DFT results

HSE06 hybrid DFT gives Mg3N4W (space group Pmn21, No. 31) (wavelength: 589) a 589 nm refractive index calculated with the HSE06 hybrid functional of 2.23 and a double refraction at 589 nm calculated from HSE06 hybrid-functional bands of 0.032.